Formula  Space group  Functional  Result
rhombohedral AgInSeTe  R3m  r2SCAN+rVV10  E_above_hull 105 meV atom⁻¹; atomisation energy per atom 3.06 eV per atom; D(EF) 0.23 per eV per atom; unrenormalized Sommerfeld coefficient γ0 2.16 mJ/(mol K²); ρ 5.79 g/cm3; energy of formation including the spin-orbit interaction -0.306 eV per atom
Tb2Co3Ga9  Cmcm  r²SCAN  E_above_hull 0.0 meV atom⁻¹; D(EF) 0.36 per eV per atom; unrenormalized Sommerfeld coefficient γ0 11.9 mJ/(mol K²); ρ 8.64 g/cm3
tetragonal ordered Zr0.5Ti0.5CuSn2  P4mm  r²SCAN  E_above_hull 38 meV atom⁻¹; atomisation energy per atom 4.12 eV per atom; D(EF) 0.57 per eV per atom; unrenormalized Sommerfeld coefficient γ0 5.36 mJ/(mol K²); ρ 7.95 g/cm3; energy of formation including the spin-orbit interaction -0.221 eV per atom
Fr2InCl4  I4/mmm  r2SCAN+rVV10  E_above_hull 60 meV atom⁻¹; D(EF) 0.12 per eV per atom; unrenormalized Sommerfeld coefficient γ0 1.96 mJ/(mol K²); ρ 4.67 g/cm3; energy of formation including the spin-orbit interaction -1.862 eV per atom
tetragonal Si2Ti3  P4/mbm  r²SCAN  E_above_hull 13 meV atom⁻¹; atomisation energy per atom 5.47 eV per atom; D(EF) 0.75 per eV per atom; unrenormalized Sommerfeld coefficient γ0 8.80 mJ/(mol K²); ρ 4.38 g/cm3
Ba2CaBiO6  Fm-3m  r²SCAN  E_above_hull 78 meV atom⁻¹; atomisation energy per atom 4.79 eV per atom; D(EF) 0.60 per eV per atom; unrenormalized Sommerfeld coefficient γ0 14.2 mJ/(mol K²); ρ 6.35 g/cm3; energy of formation including the spin-orbit interaction -2.192 eV per atom
monoclinic MnO8Rh2Te  P2/m  r2SCAN+U  E_above_hull 38 meV atom⁻¹; D(EF) 0.32 per eV per atom; unrenormalized Sommerfeld coefficient γ0 9.1 mJ/(mol K²); ρ 6.72 g/cm3; energy of formation including the spin-orbit interaction -1.255 eV per atom
orthorhombic GeNi6Zn5  Cmmm  r²SCAN  E_above_hull 10 meV atom⁻¹; atomisation energy per atom 3.51 eV per atom; D(EF) 0.51 per eV per atom; unrenormalized Sommerfeld coefficient γ0 14.5 mJ/(mol K²); ρ 8.92 g/cm3